{"formula": "zinc-blende ZnSe", "sg": "F-43m", "case": "+2% biaxial strain in the (111) plane, other dimensions held", "xc": "DFT-PBE", "lowest zone-center optical phonon frequency (negative if imaginary) [cm^-1]": 179.3}
{"formula": "ZnAl2O4 spinel", "case": "under 6 GPa pressure", "xc": "DFT-PBEsol", "lowest zone-center optical phonon frequency (negative if imaginary) [cm^-1]": 193.2, "Tr(κL)/3 at 300 K [W/(m K)]": 33.57, "isotopically pure lattice thermal conductivity κ_pure at 300 K, averaged over x, y and z [W/(m K)]": 34.64, "expt.": "ZnAl2O4 (Fd-3m) at ambient pressure: thermal conductivity 27.3 W/(m K) (ceramic, 97.0% dense, xenon flash)"}
{"formula": "rock-salt LiCl", "sg": "Fm-3m", "case": "+3.6% (001) biaxial strain", "xc": "DFT-PBEsol", "lowest zone-center optical phonon frequency (negative if imaginary) [cm^-1]": 125.4}
{"formula": "hexagonal close-packed Re", "xc": "DFT-PBEsol", "lowest zone-center optical phonon frequency (negative if imaginary) [cm^-1]": 91.75, "ab-plane electron-phonon resistivity at 300 K [μΩ cm]": 14.25, "c-axis resistivity due to electron-phonon scattering at 300 K [μΩ cm]": 10.05, "electron-phonon coupling parameter": 0.676, "300 K electron mean free path [nm]": 5.511, "expt.": "resistivity 17.5 μΩ cm (single crystal, in the basal plane, 275 K), resistivity 17.63 μΩ cm (hcp, single crystal, along c, 300 K), electron–phonon coupling constant 0.46 (by McMillan's formula)"}
{"formula": "ordered Mg0.5Zn0.5O", "sg": "P-6m2", "case": "under uniaxial strain of -1% in the [1-100] direction", "xc": "PET-OMat-S (machine-learned potential)", "lowest zone-center optical phonon frequency (negative if imaginary) [cm^-1]": 192.3}
{"formula": "A15 V3Sb", "xc": "DFT-PBE", "lowest zone-center optical phonon frequency (negative if imaginary) [cm^-1]": 103.8}
{"formula": "LiRuAl2", "sg": "Fm-3m", "xc": "DFT (LDA)", "lowest zone-center optical phonon frequency (negative if imaginary) [cm^-1]": 236.7}
{"formula": "LaYO3", "sg": "P3m1", "case": "under 3 GPa pressure", "xc": "DFT-PBEsol", "lowest zone-center optical phonon frequency (negative if imaginary) [cm^-1]": 124.3, "Tr(κL)/3 at 300 K [W/(m K)]": 6.392, "lattice thermal conductivity perpendicular to the c axis at 300 K [W/(m K)]": 6.266, "κph ∥ c at 300 K [W/(m K)]": 6.646, "isotopically pure lattice thermal conductivity κ_pure at 300 K, averaged over x, y and z [W/(m K)]": 6.394}
{"formula": "ordered Mg0.75Hg0.25Se", "sg": "P-43m", "xc": "DFT-PBEsol", "lowest zone-center optical phonon frequency (negative if imaginary) [cm^-1]": 38.49, "direction-averaged optical dielectric constant": 6.132, "Tr(κL)/3 at 300 K [W/(m K)]": 3.021, "isotopically pure lattice thermal conductivity κ_pure at 300 K, averaged over x, y and z [W/(m K)]": 3.088, "isotropically averaged refractive index n(λ → ∞)": 2.476, "refractive index difference ne − no": 0.000}
{"formula": "Ga2AlPSb2", "sg": "I-4m2", "xc": "PET-OMat-S (machine-learned potential)", "lowest zone-center optical phonon frequency (negative if imaginary) [cm^-1]": 58.21, "Tr(κL)/3 at 300 K [W/(m K)]": 16.90, "lattice thermal conductivity perpendicular to the c axis at 300 K [W/(m K)]": 18.88, "isotopically pure lattice thermal conductivity κ_pure at 300 K, averaged over x, y and z [W/(m K)]": 17.24}
{"formula": "KVTe2", "sg": "R3m", "xc": "SevenNet-0 (machine-learned potential)", "lowest zone-center optical phonon frequency (negative if imaginary) [cm^-1]": 72.05}
{"formula": "CaCN2", "sg": "R-3m", "case": "at the lattice parameters of CdCN2", "xc": "optB88-vdW", "lowest zone-center optical phonon frequency (negative if imaginary) [cm^-1]": 262.5}
{"formula": "delafossite CuGaO2", "sg": "R-3m", "case": "-1% biaxial strain in the (0001) plane", "xc": "DFT-PBEsol", "lowest zone-center optical phonon frequency (negative if imaginary) [cm^-1]": 126.8, "Tr(κL)/3 at 300 K [W/(m K)]": 30.72, "lattice thermal conductivity perpendicular to the c axis at 300 K [W/(m K)]": 23.30, "isotopically pure lattice thermal conductivity κ_pure at 300 K, averaged over x, y and z [W/(m K)]": 31.31}
{"formula": "Cd2ZnSe3", "sg": "I-4m2", "xc": "DFT-PBE", "lowest zone-center optical phonon frequency (negative if imaginary) [cm^-1]": 40.20}
{"formula": "AgZn2", "sg": "I4/mcm", "xc": "SevenNet-0 (machine-learned potential)", "lowest zone-center optical phonon frequency (negative if imaginary) [cm^-1]": -42.98}
{"formula": "Fe4Co3Pd", "sg": "Cmmm", "xc": "EAM (force field)", "lowest zone-center optical phonon frequency (negative if imaginary) [cm^-1]": 120.0}
{"formula": "ZrTiW2N4", "sg": "I-4m2", "xc": "DFT-PBEsol", "lowest zone-center optical phonon frequency (negative if imaginary) [cm^-1]": -193.5}
{"formula": "B2 MgAg", "sg": "Pm-3m", "case": "+1.5% biaxial strain in the (001) plane", "xc": "EAM (force field)", "lowest zone-center optical phonon frequency (negative if imaginary) [cm^-1]": 226.7}
{"formula": "Hg2ZnTe3", "sg": "I-4m2", "xc": "Stillinger-Weber (force field)", "lowest zone-center optical phonon frequency (negative if imaginary) [cm^-1]": 44.28}
{"formula": "wurtzite CdS", "xc": "AM05", "lowest zone-center optical phonon frequency (negative if imaginary) [cm^-1]": 43.97}
{"formula": "CdCl2-type CdBr2", "sg": "R-3m", "case": "-1.2% (0001) biaxial strain", "xc": "rev-vdW-DF2", "lowest zone-center optical phonon frequency (negative if imaginary) [cm^-1]": 76.15, "Tr(κL)/3 at 300 K [W/(m K)]": 1.852, "lattice thermal conductivity perpendicular to the c axis at 300 K [W/(m K)]": 2.399, "κph ∥ c at 300 K [W/(m K)]": 0.757, "isotopically pure lattice thermal conductivity κ_pure at 300 K, averaged over x, y and z [W/(m K)]": 1.859}
{"formula": "CdZn2SSe2", "sg": "I-4m2", "case": "on the lattice of MgZn2SSe2", "xc": "DFT-PBEsol", "lowest zone-center optical phonon frequency (negative if imaginary) [cm^-1]": 46.05}
{"formula": "TiNbC2", "sg": "P4/mmm", "case": "under 1.5 GPa pressure", "xc": "DFT-PBE", "lowest zone-center optical phonon frequency (negative if imaginary) [cm^-1]": 257.9}
{"formula": "Cd2SnSSe2", "sg": "I4mm", "xc": "DFT-PBEsol", "lowest zone-center optical phonon frequency (negative if imaginary) [cm^-1]": 21.17}